First-principles data

compound & symmetry & theory & electron mobility at 900 K (AMSET) [cm2/V·s] & maximum n-type power factor at 900 K (AMSET) [μW/(cm K²)] & AMSET-predicted Seebeck coefficient α at 900 K for 10¹⁹ cm⁻³ electron doping [μV K⁻¹] & zT_max (n-type, 900 K, assumed κ_lat) & AMSET electron mobility along the second-best axis at 900 K [cm2/V·s] & electron POP scattering rate at 900 K (undoped crystal) [per ps] \\
\hline
germanium monoxide (GeO) & P2_12_12_1, #19 & AMSET without the carriers' screening of phonons (r2SCAN's bands fitted to HSE06's, with spin-orbit coupling) & 13 & 5.3 & -354 & 0.36 & 9 & 246.5 \\